Calculated properties

monoclinic C$_4$H$_4$N$_6$S$_2$ [C2/c, monoclinic] was studied in rVV10, where its cell volume (64 atoms) equals 734.8 Å³.

rhombohedral Al$_2$PN [R3m, rhombohedral] was studied in PET-OMat-S (machine-learned potential), where its cell volume (hexagonal axes, 12 atoms) equals 182.6 Å³ and its volume per atom equals 15.22 Å³.